Computed values

Q: What does r2SCAN give for tetragonal La2NiCu3Sn4 (space group No. 115)?
A: The bare plasma frequency ωpl is 4.12 eV, the vF,rms is 5.39 ×10⁵ m/s, the electrical resistivity times electron MFP is 16.5 ×10⁻¹⁶ Ω m², the smallest principal plasma frequency is 3.11 eV, the maximum plasma frequency is 4.54 eV and the resistivity–mean free path product along the best axis is 13.7 ×10⁻¹⁶ Ω m².

Q: What does r2SCAN give for cubic Sc12Fe6Al (space group No. 204)?
A: The bare plasma frequency ωpl is 1.63 eV, the vF,rms is 1.47 ×10⁵ m/s, the electrical resistivity times electron MFP is 29.2 ×10⁻¹⁶ Ω m² and the current spin polarisation P is 9 %.

Task: estimate the r2SCAN result for La11Ir4In9 (space group Cmmm).
Answer: bare plasma frequency ωpl 2.53 eV, vF,rms 3.21 ×10⁵ m/s, electrical resistivity times electron MFP 26.9 ×10⁻¹⁶ Ω m², smallest principal plasma frequency 1.73 eV, maximum plasma frequency 3.45 eV and resistivity–mean free path product along the best axis 15.5 ×10⁻¹⁶ Ω m²

Task: estimate the r2SCAN result for tetragonal Nb4VMo5 (space group No. 123).
Answer: bare plasma frequency ωpl 7.64 eV, vF,rms 7.91 ×10⁵ m/s, electrical resistivity times electron MFP 7.08 ×10⁻¹⁶ Ω m², smallest principal plasma frequency 7.01 eV, maximum plasma frequency 7.94 eV and resistivity–mean free path product along the best axis 6.54 ×10⁻¹⁶ Ω m²